At the DFT-PBEsol level, zinc hexafluorozirconate (R-3) shows a D_calc of 3.463 g/cm³ and an average nearest-neighbor distance of 2.008 Å.